Crystal	Space group	Case	Functional	Result
WMo₂Se₆	P6̄m2, hexagonal	-	PBEsol+DMFT	largest screened d-shell local moment in the paramagnetic phase 0.019 μB; largest instantaneous d-shell magnetic moment 1.748 μB
PtTiGeSi	P4mm, tetragonal	-	PBEsol+DMFT	largest screened d-shell local moment in the paramagnetic phase 0.182 μB; largest instantaneous d-shell magnetic moment 1.634 μB; quasiparticle mass enhancement 1.113
platinum dinitride	Pa3̄, cubic	Mn-for-Pt substitution, 25% Mn-doped	PBEsol+DMFT	largest screened d-shell local moment in the paramagnetic phase 3.299 μB; largest instantaneous d-shell magnetic moment 3.496 μB
A15 Ta₃Au	Pm3̄n, cubic	Mo-for-Ta substitution, substituted fraction x = 1/24	PBEsol+DMFT	largest screened d-shell local moment in the paramagnetic phase 0.219 μB; largest instantaneous d-shell magnetic moment 1.756 μB
Co₃Ni₂	P4/mmm, tetragonal	-	PBEsol+DMFT	largest screened d-shell local moment in the paramagnetic phase 1.134 μB; largest instantaneous d-shell magnetic moment 1.706 μB; quasiparticle mass enhancement 2.571
V₂Nb₃Ta₂C₇	R3m, rhombohedral	N-for-C substitution (site 5 of 7), 14.3% N-doped	PBEsol+DMFT	largest screened d-shell local moment in the paramagnetic phase 0.335 μB; largest instantaneous d-shell magnetic moment 1.811 μB
NbAgCo₂Ni₂	Imm2, orthorhombic	-	PBEsol+DMFT	largest screened d-shell local moment in the paramagnetic phase 0.406 μB; largest instantaneous d-shell magnetic moment 1.763 μB; quasiparticle mass enhancement 1.632
MoTe2	P-6m2	-	PBEsol+DMFT	largest screened d-shell local moment in the paramagnetic phase 0.000 μB; largest instantaneous d-shell magnetic moment 1.787 μB
MnGaGe	P4/nmm	Pb substituting for Ge, 1 in 8	PBEsol+DMFT	largest screened d-shell local moment in the paramagnetic phase 2.078 μB; largest instantaneous d-shell magnetic moment 2.669 μB
LiIr₂CuO₆	R3, rhombohedral	-	PBEsol+DMFT	largest screened d-shell local moment in the paramagnetic phase 0.949 μB; largest instantaneous d-shell magnetic moment 1.006 μB
YMn2In	R3m	-	PBEsol+DMFT	largest screened d-shell local moment in the paramagnetic phase 1.512 μB; largest instantaneous d-shell magnetic moment 2.525 μB; quasiparticle mass enhancement 2.669
V₄CoSe₈	C2/m, monoclinic	fixed Ti₄CoSe₈ cell	PBEsol+DMFT	largest screened d-shell local moment in the paramagnetic phase 1.454 μB; largest instantaneous d-shell magnetic moment 2.225 μB
V12GeAs3	Fm-3	-	PBEsol+DMFT	largest screened d-shell local moment in the paramagnetic phase 0.183 μB; largest instantaneous d-shell magnetic moment 1.863 μB; quasiparticle mass enhancement 1.274
MnFe₃Se₄	P4̄2m, tetragonal	-	PBEsol+DMFT	largest screened d-shell local moment in the paramagnetic phase 1.977 μB; largest instantaneous d-shell magnetic moment 2.573 μB